First-principles data

| Crystal | Symmetry | Theory | r2SCAN electron mean free path at 300 K [nm] |
|---|---|---|---|
| rhombohedral Y8ZrN6 | R-3, no. 148 | phonons alone in r2SCAN, at 300 K | 6.6 |